DFT results

orthorhombic intermetallic VCoNiIr [Pmmm]
functional: DFT (r2SCAN)
V$_{zz}$ at the V nucleus: 1.47 ×10²¹ V/m²
EFG asymmetry parameter η at the V site: 0.16
absolute value of the nuclear quadrupole coupling constant of vanadium: 1.85 MHz
highest V NQR frequency: 0.395 MHz
V$_{zz}$ at the Co nucleus: 2.07 ×10²¹ V/m²

orthorhombic Na$_2$BO$_2$(OH) [Pnma], mobile holes (h⁺)
functional: r2SCAN + spin-orbit coupling
900 K Seebeck coefficient when doped to 1e+18 carriers per cubic centimeter: 822 uV/K
900 K Seebeck coefficient when doped to 1e+19 carriers per cubic centimeter: 623 uV/K
900 K Seebeck coefficient when doped to 1e+20 carriers per cubic centimeter: 425 uV/K
900 K Seebeck coefficient when doped to 1e+21 carriers per cubic centimeter: 225 uV/K

monoclinic Cu$_2$HgGeS$_2$Te$_2$ [C2]
functional: SevenNet-l3i5 (machine-learned potential)
K$_0$: 57 GPa

Cu2O [Pn-3m], N on O's site next to Zn on Cu's site
functional: hybrid DFT (HSE06)
E$_b$ (energy released on pairing) for Fermi energy at the valence band edge: 0.27 eV
E$_b$ (energy released on pairing) for Fermi energy at mid-gap: 0.93 eV
E$_b$ (energy released on pairing) for Fermi energy at the conduction band edge: 0.26 eV
E$_b$ (energy released on pairing) for neutral pair from neutral constituents: 1.69 eV

Ga3AlB3N7 [R3m], at 8 GPa
functional: TASK
theoretical lowest direct band-gap energy E$_{dir}$: 4.518 eV

Rb2Zn5P4 [Cmcm]
functional: r2SCAN shifted to the HSE06 gap
refractive index in the long-wavelength limit: 3.06
high-frequency dielectric constant ε$_∞$: 9.34
refractive index at 589 nm: 3.55
long-wavelength birefringence: 0.105
Δn(589 nm): 0.156
direct-transition absorption onset at α = 1 × 10⁴ cm⁻¹: 2.31 eV

tetragonal intermetallic TiNb$_2$Rh$_9$ [P4/mmm]
functional: DFT (r2SCAN)
Fermi-level density of states: 0.53 per eV per atom

orthorhombic intermetallic Sc$_2$MgZr$_4$ [Cmmm]
functional: DFT (r2SCAN)
mean net atomic charge of Sc from Bader analysis: 0.62 e
mean net atomic charge of Mg from Bader analysis: 1.11 e
mean net atomic charge of Zr from Bader analysis: -0.58 e

NiSn [P21/m], on the lattice of CuSn
functional: DFT-PBEsol
lowest ω$_{opt}$(Γ) (< 0 if imaginary): 76.06 1/cm

tetragonal GaCrAsO$_6$ [P4$_2$nm]
functional: r2SCAN+U
net magnetic moment μ: 0.22 μ_B/atom

monoclinic LiLa$_2$SbO$_6$ [P2$_1$/c], mobile holes (h⁺)
functional: r2SCAN + spin-orbit coupling
900 K Seebeck coefficient when doped to 1e+18 carriers per cubic centimeter: 853 uV/K
900 K Seebeck coefficient when doped to 1e+19 carriers per cubic centimeter: 655 uV/K
900 K Seebeck coefficient when doped to 1e+20 carriers per cubic centimeter: 457 uV/K
900 K Seebeck coefficient when doped to 1e+21 carriers per cubic centimeter: 258 uV/K

tetragonal Eu$_2$GdSbO$_6$ [I4/m]
functional: DFT (r2SCAN)
size of the spin moment per europium atom with spin-orbit interaction included: 6.77 Bohr magnetons
size of the spin moment per gadolinium atom with spin-orbit interaction included: 6.81 Bohr magnetons
total spin magnetic moment with spin-orbit coupling: 20.93 μB per formula unit

Mg4In3Ga3 [I-43d]
functional: DFT (r2SCAN)
bare conduction-electron plasma energy E$_p$: 4.10 eV
lowest plasmon excitation energy: 12.13 eV
localised surface plasmon Q factor (−ε$_1$/ε$_2$) for 633 nm light: 1.1
absorptance averaged over the solar spectrum in the opaque limit: 20 %
visible light transmittance of a 10 nm film: 11 %
average interband ε₂ between 800 and 2500 nm: 91

triclinic C$_8$H$_{15}$NO$_2$ [P$\bar{1}$]
functional: r2SCAN+rVV10 shifted to the HSE06 gap
refractive index in the long-wavelength limit: 1.62
high-frequency dielectric constant ε$_∞$: 2.63
refractive index at 589 nm: 1.63
long-wavelength birefringence: 0.075
Δn(589 nm): 0.080
Abbe's number: 69

Cs2Li2SrBr6 [C2/m]
functional: r2SCAN+rVV10
nearest-neighbour Li–Br distance: 2.38 Å
nearest-neighbour Sr–Br distance: 3.00 Å
nearest-neighbour Cs–Br distance: 3.62 Å

La2CdCu [P4/mmm]
functional: DFT (r2SCAN)
ρλ perpendicular to the c-axis: 14.29 10⁻¹⁶ Ω m²
product of resistivity and electron mean free path along the c direction: 15.61 10⁻¹⁶ Ω m²

monoclinic ordered Ba$_{0.6}$Sr$_{0.2}$Ca$_{0.2}$O [Cm]
functional: DFT (r2SCAN)
one-third of the trace of the high-frequency dielectric tensor: 3.798
orientationally averaged refractive index in the long-wavelength limit: 1.949

MgGeTe2 [P63mc]
functional: MVS
conduction-band effective mass: 0.32 m0

R-3c Zr3O(0001) on R-3m Bi2Te3(0001)
functional: r2SCAN+rVV10
smallest cross-interface atomic separation: 2.82 Å

orthorhombic Be$_6$BC$_2$ [Immm]
functional: DFT (r2SCAN)
theoretical bandgap: 0.00 eV

Ba2BeAs2 [Ibam]
functional: r2SCAN + spin-orbit coupling
valence-band spin-splitting energy: 0.00 meV
valence-band spin-splitting coefficient α: 0.00 eV Å
energy separation of the spin-split conduction bands: 0.00 meV
spin-splitting coefficient α$_{CB}$: 0.00 eV Å

monoclinic strontium copper scandium selenide SrCuScSe$_3$ [P2$_1$/m], substitutional F impurity at the Se site (F$_{Se}$), on the 2e position, fractional coordinates 0.55, 0.25, 0.84
functional: hybrid DFT (HSE06)
E(+1/0) - E$_{VBM}$: 1.27 eV
E$_{CBM}$ - E(+1/0): 0.03 eV

cubic TiPo$_3$O$_8$ [Ia$\bar{3}$], gap: HSE06, wavelength: 589, thickness: 500
functional: r2SCAN with independent particles and HSE06's gap, at 589 nm
n at 589 nm (for ħω < direct E$_g$): 2.46
birefringence at 589 nm (if below the direct band gap): 0.000

orthorhombic Hf$_4$C$_3$N [Cmmm]
functional: DFT (r2SCAN)
theoretical bandgap: 0.00 eV